Computed values

With r²SCAN, we obtain for GaCo3Fe2 (P-3m1) a density of states at the Fermi level of 0.19 per eV per atom. Calculations on Ga8IrZr2 (P4/mmm) with r²SCAN yield a width of the hyperbolic frequency range of 0.00 eV and a mean imaginary part of the interband dielectric function from 800 to 2500 nm of 40. Calculations on HfScCS (P-3m1) with r²SCAN yield an average volume per atom of 15.1 Å³ per atom. Calculations on Gd2OSe2 (Pnma) with r²SCAN yield an EFG Vzz (O) of -0.64 ×10²¹ V/m², an oxygen electric field gradient (EFG) asymmetry parameter of 0.33, an absolute value of the nuclear quadrupole coupling constant of oxygen of 0.399 MHz and a max. NQR freq. (O) of 0.117 MHz. With r2SCAN+rVV10, we obtain for a (0001)-oriented surface of MnPSe3 (manganese phosphorus triselenide) (R-3) (outermost layer 3 Se, subsurface P, from the bulk band edges) a surface ionization potential of 5.71 eV. With r²SCAN, we obtain for Sr2RhCu3Ga4 (P-4m2) a B0 of 74 GPa. Calculations on bixbyite-type bismuth oxide with HSE06 yield a theoretical minimum direct band gap of 2.72 eV. Measurements on Bi2O3 (β, tetragonal, P-421c) find a band gap of 2.58 eV. Calculations on ZrKFr2OF5 (I4mm) with r²SCAN yield an electron effective mass for density of states calculations of 0.44 m0, a Nc at 300 K of 7.2e+18 per cm³, an energy difference between the first and second conduction bands of 0.12 eV, a hole effective mass mh* of 3.7 m0, a mdh* of 19 m0 and a valence-band effective DOS at 300 K of 2e+21 per cm³. Calculations on a (1 0 0)-oriented Zn3CdO4 surface (I-42m) (9.4 Å film) with r²SCAN yield an E_vac − E_CBM of 6.01 eV. With r2SCAN+rVV10, we obtain for amorphous Ag15Se60Te25 (remark: a learned potential made the glass) a dens. of 5.58 g cm⁻³. Calculations on Na2CeNpBr8 (P-1) with r2SCAN+U yield a magnetisation μ0M of 0.14 T. With M06-SX, we obtain for SnCo (Pm-3m) a net spin moment of 0.61 μ_B/atom. Calculations on Ga3Pt12Ge (P4/mmm) with r²SCAN yield a real part of the dielectric function at 633 nm of 17 and a dielectric loss factor ε″ at 633 nm wavelength of 45. With r2SCAN+rVV10, we obtain for Bi2In4Mg (Cmmm) an elastic constant C11 of 57.0 GPa, an elastic constant C12 of 30.4 GPa, an elastic constant C13 of 29.1 GPa, an elastic constant C22 of 55.5 GPa, an elastic constant C23 of 28.4 GPa and an elastic constant C33 of 51.3 GPa. Calculations on CrCa3N4 (Pbca) with r²SCAN yield an EFG Vzz (Cr) of -1.47 ×10²¹ V/m², a chromium electric field gradient (EFG) asymmetry parameter of 0.78, an absolute value of the nuclear quadrupole coupling constant of chromium of 5.32 MHz and a max. NQR freq. (Cr) of 2.92 MHz. Calculations on Na5Zr2F13 (C2/m) with r²SCAN yield an energy spacing of the two uppermost valence bands of 0.00 eV. Calculations on V7SnSr16O32 (P-1) with r2SCAN+U yield an average volume per atom of 13.4 Å³ per atom. With r2SCAN + SOC, we obtain for holes in beta-SrSi2 (I41/amd) (remark: The undoped crystal's own electrons and holes change the coefficient by 10 μV/K or more up to 10²¹ per cm³ at 300 K, up to 10²¹ at 600 K and up to 10²¹ at 900 K, and the second set's often at heavier doping and lower temperature too. Those values, of which some even have their sign reversed, hang on the overlap, and on giving electrons and holes the same relaxation time. r2SCAN can close a real gap. HSE06 gives these bands no gap) a maximum PF/τ at 300 K of 0.020 ×10¹⁰ W/(m K² s). With PET-OMAD-S (machine-learned potential), we obtain for Al3Ga2N3P2 (R3m) a lowest zone-center optical phonon frequency (negative if imaginary) of 76.35 cm-1. With HSE06, we obtain for GeMoCSn (P-4m2) a theoretical electronic band gap of 0.00 eV. Calculations on C24H18Cl4N2O8 (P-1) with r2SCAN+rVV10 yield a N 2p orbital occupancy per atom of 3.1, a band center ε_2p − E_VBM of occupied N states of -7.37 eV, a Cl 3p orbital occupancy per atom of 5.1 and a band center ε_3p − E_VBM of occupied Cl states of -3.97 eV. Calculations on ZnCu2SiSe3S (Cm) (at 600 K) with r²SCAN yield a median mean free path (MFP) of heat-conducting phonons of 75 nm, a κ-weighted median phonon speed of 2.5 km/s and a τ_median of heat-conducting phonons of 25 ps. Calculations on hole-type charge carriers in three-layer Aurivillius Ti3Bi2La2O12 with HSE06 + SOC yield a Seebeck coefficient at 900 K and a carrier concentration of 1e+18 cm⁻³ of 827 μV K⁻¹, a Seebeck coefficient at 900 K and a carrier concentration of 1e+19 cm⁻³ of 629 μV K⁻¹, a Seebeck coefficient at 900 K and a carrier concentration of 1e+20 cm⁻³ of 431 μV K⁻¹ and a Seebeck coefficient at 900 K and a carrier concentration of 1e+21 cm⁻³ of 238 μV K⁻¹. With r²SCAN, we obtain for ThMg3Rh4 (R-3m) a DOS at the Fermi level (SOC included) of 0.30 per eV per atom. Calculations on Cd vacancy in Cd4TeSe3 (Pmm2) (site 1a at 0 0 0) with r2SCAN+rVV10 with HSE06 band edges (remark: further charges may be stable) yield a (2+/0) defect level above the top of the valence band of 0.13 eV, a (2+/0) defect level below the bottom of the conduction band of 1.15 eV, a (-/2-) defect level above the top of the valence band of 0.78 eV and a (-/2-) defect level below the bottom of the conduction band of 0.50 eV. With r2SCAN+U+rVV10, we obtain for CuAsF5 (C2/c) an energy above the ground-state hull of 61 meV atom⁻¹ and a mass per unit volume of 4.29 g cm⁻³. With r²SCAN, we obtain for Y2CrN (R-3m) (-1.5% biaxial strain in the (0001) plane) an a-axis length of 3.398 Å, a c of 23.96 Å, a mass per unit volume of 5.070 g cm⁻³, an average distance from each atom to its closest neighbor of 2.616 Å, a minimum distance from Cr to its nearest neighbors of 3.268 Å and a d_max from Cr to its first coordination shell of 3.398 Å. Calculations on Zr4Sc2N3S3 (C2/c) with r²SCAN yield a theoretical electronic band gap of 0.00 eV. With r²SCAN, we obtain for W4V5 (P-3m1) a theoretical energy gap including spin-orbit interaction of 0.00 eV. With r²SCAN, we obtain for Ga8Ni4Sr (I4/mmm) a mean atoms-in-molecules (AIM) basin volume for Sr of 16.2 Å3, a mean atoms-in-molecules (AIM) basin volume for Ni of 13.4 Å3 and a mean atoms-in-molecules (AIM) basin volume for Ga of 15.1 Å3. With r2SCAN+rVV10, we obtain for Bi2SeS2 (R-3m) (at 300 K) an ω at 50% κph accumulation (100 nm grains) of 40 cm-1 and an ω at 90% κph accumulation (100 nm grains) of 111 cm-1. With MACE-MPA-0 (machine-learned potential), we obtain for BiAlBa2O6 (Fm-3m) (remark: without LO-TO splitting) a highest phonon wavenumber at q = 0 (without LO–TO splitting) of 589 cm-1.